MgFeF4 [Cmmm]
functional: r2SCAN+U
Curie–Weiss temperature: 4.7 K

alpha-LiMgP
functional: DFT (r2SCAN)
convex hull distance ΔE_hull: 0.0 meV/atom
cohesive energy (E_coh): 3.13 eV/atom
theoretical density: 1.92 g/cm³

NiCoSe4 [P21/c]
functional: DFT (PBEsol)
E_f: -0.34 eV/atom

Ca2Zn2P3 [C2/m, No. 12], hole carriers
functional: HSE06 + SOC
Seebeck coefficient at 900 K and a carrier concentration of 1e+18 cm⁻³: 512 μV K⁻¹
Seebeck coefficient at 900 K and a carrier concentration of 1e+19 cm⁻³: 401 μV K⁻¹
Seebeck coefficient at 900 K and a carrier concentration of 1e+20 cm⁻³: 206 μV K⁻¹
Seebeck coefficient at 900 K and a carrier concentration of 1e+21 cm⁻³: 41 μV K⁻¹

InGaAlSb3 [Cm], neutral Sb vacancy (next to 1 Al, 1 Ga and 2 In), 36-atom cell, from the pure elements
functional: DFT (LDA)
remark: doubtful: it includes the strain energy of another functional's geometry
defect formation enthalpy ΔHf: 2.67 eV

C7Cl9N [Fdd2, No. 43]
functional: HSE06+D3(BJ)
remark: doubtful
hole effective mass mh* harmonically averaged over directions: 2.414 mₑ

NaP15 [P-1, No. 2], N_{P} defect, 2i site at (0.11, 0.91, 0.35), under the growth conditions most favorable for the defect
functional: r2SCAN+rVV10 with HSE06 band edges
defect formation energy E^f for a mid-gap Fermi level: 0.95 eV

bismuth oxytelluride (103) on top of Ca2AsI(0001)
functional: r2SCAN+rVV10 with HSE06 band edges
valence-band offset (Bi2O2Te minus Ca2AsI): 0.627 eV
conduction-band offset (Bi2O2Te minus Ca2AsI): -1.28 eV

ErCo(CN)6 [P63/mmc]
functional: DFT (r2SCAN)
phonon free energy at 50 K: 110 meV/atom
phonon free energy at 100 K: 108 meV/atom
phonon free energy at 200 K: 98 meV/atom
phonon free energy at 298 K: 81 meV/atom
phonon free energy at 600 K: -3 meV/atom
phonon free energy at 1000 K: -164 meV/atom

HBiSe2O6, neutral O vacancy (site 4 of 6) in a sheet, 30-atom cell
functional: DFT (PBEsol)
remark: doubtful
ionization potential (IP): 5.17 eV

yttrium zirconate (Y2Zr2O7) [Cm, No. 8]
functional: DFT (r2SCAN)
mean atomic volume: 13.0 A^3/atom

Nb3AsSe3 [P6_3/m, No. 176]
functional: DFT (r2SCAN)
real part of the relative permittivity at 633 nm: 2.9
imaginary part of the dielectric constant at a wavelength of 633 nm: 12

chromia(01-12) on top of AlGa3N4(010) [wurtzite (11-20)]
functional: r2SCAN+rVV10 with HSE06 band edges
valence-band offset (Cr2O3 minus AlGa3N4): -0.38 eV
conduction-band offset (Cr2O3 minus AlGa3N4): 0.44 eV

antiperovskite Mn3InN [Pm-3m, No. 221]
functional: DFT (r2SCAN)
bare plasma frequency ωpl: 4.31 eV
vF,rms: 4.32 ×10⁵ m/s
product of resistivity and mean free path: 12.3 ×10⁻¹⁶ Ω m²
degree of transport spin polarisation: 18 %

Hf3SiO8 [I-42m], interstitial Si, in the growth that favours it most
functional: r2SCAN with HSE06 band edges
formation energy in the +4 charge state with the Fermi level at the valence band maximum: -10.71 eV
formation energy in the +3 charge state with the Fermi level at the valence band maximum: -5.54 eV
formation energy in the +2 charge state with the Fermi level at the valence band maximum: -1.95 eV
formation energy in the +1 charge state with the Fermi level at the valence band maximum: 3.16 eV
formation energy in the 0 charge state with the Fermi level at the valence band maximum: 7.05 eV
formation energy in the -1 charge state with the Fermi level at the valence band maximum: 11.62 eV

K3VBr6 [R-3c, No. 167]
functional: hybrid DFT (HSE06)
maximum absolute local magnetic moment on V (atomic-sphere integration): 1.85 μ_B

C18H18Cu3N18Na2O6 [P-1, No. 2]
functional: hybrid DFT (HSE06)
maximum absolute local magnetic moment on Cu (atomic-sphere integration): 0.76 μ_B

BaIn2AgZn [I4mm, No. 107]
functional: DFT (PBEsol)
remark: without LO-TO splitting
highest-frequency Γ mode without LO–TO splitting: 156 cm-1

tin sesquiselenide (Sn2Se3) [R-3m, No. 166]
functional: hybrid DFT (HSE06)
theoretical Eg^SOC: 0.00 eV

BaGd2Te4 [Pnma, No. 62]
functional: hybrid DFT (HSE06)
theoretical energy gap: 1.39 eV

orthorhombic cordierite Mg2Al4Si5O18, H_{i} defect
functional: r2SCAN with HSE06 band edges
zero-phonon line (ZPL) for hole capture at q = -1: 4.45 eV
reorganization energy for hole capture by the q = -1 defect: 2.65 eV
emission peak energy for radiative hole capture in charge state -1: 1.81 eV
emission bandwidth at 300 K for hole capture by a center of charge -1: 1.02 eV

FeSi-type osmium monosilicide (100) [P2_13, No. 198], Os-terminated, with Si beneath
functional: DFT (r2SCAN)
work function φ: 4.81 eV

LaAg3F6 [P21/c]
functional: r2SCAN shifted to the HSE06 gap
long-wavelength limit of the optical refractive index n∞: 1.75
ε_inf: 3.07
real part of the complex refractive index at 589 nm: 1.78
birefringence Δn at long wavelengths: 0.030
double refraction for 589 nm light: 0.036
Abbe value: 32

CdIn2GeN4 [I-42m]
functional: r2SCAN + SOC
remark: The undoped crystal's own electrons and holes change the coefficient by 10 μV/K or more up to 10¹⁹ per cm³ at 600 K and up to 10²⁰ at 900 K, and the second set's often at heavier doping and lower temperature too. Those values, of which some even have their sign reversed, hang on the gap, and on giving electrons and holes the same relaxation time. r2SCAN usually makes a gap too narrow. HSE06 gives these bands a gap of 1.16 eV
Seebeck tensor component Saa at 300 K without doping: -622 μV K⁻¹
Seebeck tensor component Saa at 600 K without doping: -275 μV K⁻¹
Seebeck tensor component Saa at 900 K without doping: -176 μV K⁻¹
intrinsic Scc(300 K): -587 μV K⁻¹
intrinsic Scc(600 K): -292 μV K⁻¹
intrinsic Scc(900 K): -190 μV K⁻¹